| crystal | symmetry | system | theory | remark | effective mass of electrons [mₑ] | expt. |
|---|---|---|---|---|---|---|
| Bi3InS6 | Cmc21 | - | r²SCAN+rVV10 | - | 0.65 | - |
| CaO2Zn | P-4m2 | - | DFT (PBEsol) | - | 0.26 | - |
| Cs3Ag3Sb2 | R-3m | - | r²SCAN+rVV10 | - | 0.41 | - |
| Cl3H3S3TiZr2 | Cm | - | HSE06+D3(BJ) | - | 1.35 | - |
| Al2O8PTa | Cmmm | - | TASK | doubtful | 1.06 | - |
| La6TcBr10 | P-1 | - | r²SCAN+rVV10 | - | 4.10 | - |
| Cd2InNaS4 | I-42m | - | DFT (PBEsol) | - | 0.18 | - |
| Cl5MnPb | C2/c | - | r²SCAN+U+rVV10 | - | 9.00 | - |
| BiFO | P3m1 | - | PBEsol+D3(BJ) | - | 1.70 | - |
| Li7NbO6 | R3 | (11-20) biaxial strain, ε∥ = +2%, ε⊥ = 0 | DFT-LDA | doubtful | 2.54 | - |
| ordered InP0.75As0.25 | P3m1 | - | SOGGA | doubtful: the gap is so narrow that the bands may be inverted | 0.03 | - |
| IO4PbW | C2/m | - | r²SCAN+rVV10 | - | 1.40 | - |
| hexagonal diamond Si | P63/mmc | - | r2SCAN meta-GGA | - | 0.28 | Si (phase not stated): electron mass = 0.19 m_e (light electrons (smaller of two masses)) |
| C3H8N2S2 | P21/c | - | r²SCAN+rVV10 | - | 1.60 | - |
| Li3S6TbY2 | C2/m | - | r2SCAN meta-GGA | - | 0.49 | - |
| Cm2PoO2 | I4/mmm | - | r2SCAN meta-GGA | - | 2.60 | - |